CsMgCrCl6 (P312) by HSE06 hybrid DFT → sizes of the largest moments within atomic spheres (Cr) 2.77 μB
C4H10N4Na2O7 (P-1) by r2SCAN+rVV10 → formation energy -0.56 eV/atom